Q: What does r2SCAN+U give for FeScMoO₄ in Imma?
A: The volume is 12 Å^3/atom.

Task: estimate the r2SCAN shifted to the HSE06 gap result for ZrTiO4 in P21212.
Answer: static refractive index n(0) 2.24, ε_inf 5.01, real part of the complex refractive index at 589 nm 2.31, Δn(λ → ∞) 0.100, birefringence Δn at 589 nm 0.118 and Abbe number 24
As measured, ZrTiO4 (Pbcn) has a refractive index of 2.2 (film, at 500 nm).

Task: estimate the r2SCAN result for La5Ir2Au2 in Cmce.
Answer: density of states at the Fermi level with spin-orbit coupling 0.90 per eV per atom

Q: What does r2SCAN+U give for Cs2UIBr5 in I4mm?
A: The magnetic moment is 0.2 μB/atom.